First-principles data

CuTeSe (Pnma, no. 62)
functional: r2SCAN+rVV10
layer spacing in the crystal: 6.96 Å
shortest contact between layers: 3.32 Å